Ba2Ag (Pnma) / r2SCAN / atomic volume: 45.5 Å3/atom
PtAg2Zn3 (P4/mmm) / HSE06 / wavenumber of the lowest-lying optical phonon at the Brillouin zone centre (negative if imaginary): 51.92 1/cm
ScHf2Pt2 (P4/mbm), scandium-site magnesium, 1 in 6 / SG4 / substitution energy: 0.17 eV
CaRh4Ga2Si (R-3m) / r2SCAN / CIELAB lightness: 77 / CIELAB a*: 0.00 / CIELAB b*: 3 / chroma (C*ab): 3
Sr2Ir3AgSn4 (P-4m2), neutral silver antisite on the tin site (site 1 of 3), 30-atom cell, from the pure elements / rev-vdW-DF2 (remark: doubtful: it includes the strain energy of another functional's geometry) / E_form: 1.02 eV
LaMgSi (P4/nmm) / r2SCAN / on-site magnetic moment m_La: 0.30 Bohr magnetons / on-site magnetic moment m_Si: -0.04 Bohr magnetons
Cu2MoO4 (Fddd) / r2SCAN shifted to the HSE06 gap / calculated offset of the absorption onset above the band gap: 0.17 eV / absorption threshold for vertical transitions at α = 10 μm⁻¹: 2.61 eV / direct optical absorption coefficient α at λ = 589 nm: 0.00 per μm / ideal PCE at 0.5 μm absorber thickness (direct transitions only): 16.6 %
Rb3Mn2Cl7 (I4/mmm), (112) facet, terminated by half a layer of Cl, with Cl, Rb, half a layer of Cl and Mn beneath, from the bulk band edges / r2SCAN+U+rVV10 / surface IP: 7.02 eV
amorphous Si$_{20.1}$Y$_{11.2}$B$_{4.7}$O$_{64}$ / r2SCAN+rVV10 (remark: a learned potential made the glass) / mass density (ρ): 3.28 g cm⁻³
CrMoSiO6 (P4_2nm), at 600 K / r2SCAN+U / phonon thermal conductivity (κph): 13 W/m-K / isotope-pure lattice thermal conductivity (LTC): 13 W/m-K / κL at 100 nm grain size: 8.3 W/m-K / lattice thermal diffusivity αL: 3.3 mm²/s / CV/V: 3.86 MJ/(m³ K) / mode-heat-capacity-weighted average anharmonic linewidth as a percentage of frequency: 1.8
Fe2AlGe (Fm-3m) / r2SCAN / plasma frequency ωp: 4.32 eV / square root of the mean-square Fermi velocity: 3.98 ×10⁵ m/s / ρ0 × λ: 11.2 ×10⁻¹⁶ Ω m²
BiPdSbO6 (P312) / r2SCAN / ε(0): 23.2
Mn2VAl (Fm-3m), (111) facet, terminated by half a layer of V, with Mn beneath / r2SCAN / direction-averaged surface stress (tensile positive): 0.0 N/m
MnCu5 (Cmmm) / PBEsol / DOS within ~0.2 eV of EF: 0.441 states/eV per atom / DOS spin polarization near EF: -36.09 % / Hill shear modulus: 60.16 GPa / Young's modulus E in the Hill approximation: 159.9 GPa / largest on-site spin moment: 3.542 Bohr magnetons / ν_VRH: 0.329
Fe2PtAl (F-43m) / r2SCAN / imaginary dielectric function ε2 (interband only) at 0.5 eV: 31 / imaginary dielectric function ε2 (interband only) at 0.75 eV: 20 / imaginary dielectric function ε2 (interband only) at 1 eV: 12 / imaginary dielectric function ε2 (interband only) at 1.25 eV: 21 / imaginary dielectric function ε2 (interband only) at 1.5 eV: 26 / imaginary dielectric function ε2 (interband only) at 2 eV: 17
SrMgF4 (Cmc2_1) / BSE on r2SCAN / F K-edge linear dichroism: 2.14 Mb / BSE core-exciton binding energy of the first F K-edge peak: 1.0 eV